Mg$_{3}$VIr$_{4}$ in P4/mmm by r²SCAN → Néel temperature 110 K, magnetic transition temperature from mean-field theory (MFT) 186 K, Weiss temperature 186 K, total magnon bandwidth W$_{mag}$ 266 meV
Cu2Pd3O8 in C2/m by r²SCAN → Néel temperature 79 K, magnetic transition temperature from mean-field theory (MFT) 190 K, Weiss temperature -167 K, min. magnon speed 9.0 km s⁻¹
Ba$_{3}$Fe$_{2}$O$_{5}$Te in P4/mmm by r²SCAN → Néel temperature 517 K, magnetic transition temperature from mean-field theory (MFT) 1060 K, Weiss temperature -1110 K, total magnon bandwidth W$_{mag}$ 115 meV, max. magnon speed 41 km s⁻¹, min. magnon speed 8.0 km s⁻¹
La2NiPdO6 in P21/c by r2SCAN+U → Néel temperature 50 K, magnetic transition temperature from mean-field theory (MFT) 77 K, Weiss temperature -79 K, total magnon bandwidth W$_{mag}$ 20 meV, max. magnon speed 14 km s⁻¹
Rb$_{2}$NaPdF$_{6}$ in I4/mmm by r²SCAN → Néel temperature 1.1 K, magnetic transition temperature from mean-field theory (MFT) 1.8 K, Weiss temperature -3.9 K, total magnon bandwidth W$_{mag}$ 1.2 meV, max. magnon speed 0.53 km s⁻¹, min. magnon speed 0.37 km s⁻¹ [experiment: Rb2NaPdF6 (Fm-3m): Curie-Weiss temperature = -10 K]
TiVMoMn in P4mm by r²SCAN → Néel temperature 1080 K, magnetic transition temperature from mean-field theory (MFT) 1610 K, Weiss temperature -727 K, total magnon bandwidth W$_{mag}$ 871 meV
Ag2MnSiSe4 in I-42m by r2SCAN+rVV10 → Néel temperature 10 K, magnetic transition temperature from mean-field theory (MFT) 24 K, Weiss temperature -37 K, total magnon bandwidth W$_{mag}$ 3.1 meV, max. magnon speed 2.7 km s⁻¹
CsAgMnSe$_{2}$ in I$\bar{4}$m2 by r²SCAN → Néel temperature 108 K, magnetic transition temperature from mean-field theory (MFT) 260 K, Weiss temperature -259 K, total magnon bandwidth W$_{mag}$ 28 meV, max. magnon speed 13 km s⁻¹
CaCrO(AsO$_{4}$) in C2/c by r2SCAN+U → Néel temperature 34 K, magnetic transition temperature from mean-field theory (MFT) 133 K, Weiss temperature -121 K, total magnon bandwidth W$_{mag}$ 24 meV, max. magnon speed 12 km s⁻¹, min. magnon speed 1.0 km s⁻¹
MgOs$_{2}$O$_{6}$ in P4$_{2}$/mnm by r²SCAN (remark: With all its spins parallel, the crystal lies 145 meV per spin above this order in r2SCAN, which is far less than in the model. So its spins don't follow the model, and none of these values can be relied on) → Néel temperature 759 K, magnetic transition temperature from mean-field theory (MFT) 1100 K, Weiss temperature -1150 K, total magnon bandwidth W$_{mag}$ 304 meV, max. magnon speed 110 km s⁻¹, min. magnon speed 82 km s⁻¹
LaCoZn in C2/m by r²SCAN → Néel temperature 392 K, magnetic transition temperature from mean-field theory (MFT) 881 K, Weiss temperature 748 K, total magnon bandwidth W$_{mag}$ 922 meV, max. magnon speed 56 km s⁻¹
Fe$_{2}$(C$_{2}$O$_{4}$)(HPO$_{4}$)$_{2}$·4H$_{2}$O in P2$_{1}$/c by r2SCAN+U+rVV10 → Néel temperature 17 K, magnetic transition temperature from mean-field theory (MFT) 59 K, Weiss temperature -70 K
AgSn(SO4)2 in R-3 by r²SCAN → Néel temperature 5.7 K, magnetic transition temperature from mean-field theory (MFT) 7.7 K, Weiss temperature -7.4 K, total magnon bandwidth W$_{mag}$ 4.0 meV, max. magnon speed 4.3 km s⁻¹, min. magnon speed 1.3 km s⁻¹
Cu3Ti2Nb2O12 in C2/m by r2SCAN+U → Néel temperature 20 K, magnetic transition temperature from mean-field theory (MFT) 28 K, Weiss temperature -16 K, total magnon bandwidth W$_{mag}$ 19 meV, max. magnon speed 7.3 km s⁻¹, min. magnon speed 4.1 km s⁻¹
CsNaFe$_{2}$I$_{8}$ in P$\bar{3}$ by r2SCAN+U+rVV10 → Néel temperature 7.5 K, magnetic transition temperature from mean-field theory (MFT) 27 K, Weiss temperature -80 K, total magnon bandwidth W$_{mag}$ 4.7 meV, max. magnon speed 1.8 km s⁻¹
CaCoP$_{2}$O$_{7}$ in P$\bar{1}$ by r2SCAN+U → Néel temperature 4.4 K, magnetic transition temperature from mean-field theory (MFT) 6.6 K, Weiss temperature -3.9 K, total magnon bandwidth W$_{mag}$ 1.4 meV, max. magnon speed 0.63 km s⁻¹, min. magnon speed 0.24 km s⁻¹